CrRb₂Br₄Cl₂ [Cmme] | r²SCAN+U+rVV10 | mean net atomic charge of Rb from Bader analysis 0.87 e | mean net atomic charge of Cr from Bader analysis 1.54 e | mean net atomic charge of Br from Bader analysis -0.47 e | mean net atomic charge of Cl from Bader analysis -0.70 e
CaEuFeSbO6 [Pm], 121Sb Mössbauer spectrum | r2SCAN | mean isomer shift δ with respect to InSb 7.99 mm/s
Sc₄AsBi₃ [Cmmm] | r2SCAN | cell volume per atom 25.5 Å³/atom
Al₄CdSb₄S(011̄20) slab [R3m], top layer half a layer of CdS, then Al₄Sb₄ | r²SCAN+rVV10 | work function Φ 4.51 eV
magnesium niobate (MgNb₂O₆) [P4₂/mnm] | r2SCAN | pressure coefficient of the band gap dE_g/dP 16.4 meV/GPa | theoretical volume deformation potential of the band gap aV -3.02 eV | theoretical rate of change of the minimum vertical gap with the natural logarithm of volume -3.86 eV | K 184 GPa
AlFeCu₂O₄ [P3̄m1], at T = 300 K | r²SCAN+U | median heat-carrier MFP 110 nm | median velocity of the phonons responsible for heat conduction 4.0 km s⁻¹ | median relaxation time of heat-carrying phonons 25 ps
Pd8Al2Se [P4/mmm] | r2SCAN | σ_abs/V for a small spherical nanoparticle in water at λ = 400–700 nm 16 μm²/μm³ | σ_abs/V for a small spherical nanoparticle in water at λ = 700–1350 nm 2.9 μm²/μm³
strontium imide (SrNH) [Pnma], P incorporated on the N sublattice (P_N) | HSE06 (remark: further charges may be stable) | transition level ε(+2/+4) measured from the VBM 0.92 eV | transition level ε(+2/+4) measured down from the CBM 2.25 eV | transition level ε(0/+2) measured from the VBM 0.95 eV | transition level ε(0/+2) measured down from the CBM 2.22 eV | transition level ε(-2/0) measured from the VBM 2.85 eV | transition level ε(-2/0) measured down from the CBM 0.33 eV
m-hafnia, defect pair of a Hf monovacancy and a Li interstitial defect (V_Hf–Liᵢ) | HSE06 (remark: the atom fills the vacancy) | transition level ε(-3/-1) measured from the VBM 1.70 eV | transition level ε(-3/-1) measured down from the CBM 3.98 eV
orthorhombic YSi(001)/monoclinic Co₂Al₉(101) | r²SCAN+rVV10 | interface separation energy 2.37 J m-2 | minimum interfacial distance 2.21 angstrom | ΔΦ (YSi relative to Co₂Al₉) -1.14 eV
MAX-phase niobium germanium carbide(101̄0) slab | r²SCAN+rVV10 | surface energy 2.21 J m-2
Ga₂Sr₂Ba [Cmc2₁] | r²SCAN+rVV10 | single-crystal elastic constant C44 10.0 GPa | single-crystal elastic constant C55 15.6 GPa | single-crystal elastic constant C66 3.5 GPa
cubic BeS(111)A deposited on cubic BAs(111)B, coincidence cell 4 | r²SCAN+rVV10 with dielectric-dependent hybrid r²SCAN band edges (remark: not checked against measurements) | valence band lineup (BeS measured from BAs) -2.39 eV
orthorhombic YF₃(010) deposited on cubic SiC₂N₄(100) | r²SCAN+rVV10 with HSE06 band edges | valence band lineup (YF₃ measured from SiC₂N₄) -3.90 eV | conduction band lineup (YF₃ measured from SiC₂N₄) 0.85 eV
Ra3Rh(CN)3 [P63/m] | r2SCAN | average Bader volume per Ra atom 32.5 Å³ | average Bader volume per Rh atom 29.6 Å³ | average Bader volume per C atom 11.2 Å³ | average Bader volume per N atom 21.0 Å³
La3Pt2Zn9 [Immm] | r2SCAN | PDOS(EF) of lanthanum 5d orbitals per eV per atom of La 0.94 | PDOS(EF) of lanthanum 4f orbitals per eV per atom of La 0.094 | PDOS(EF) of platinum 5d orbitals per eV per atom of Pt 0.16 | PDOS(EF) of zinc 3d orbitals per eV per atom of Zn 0.009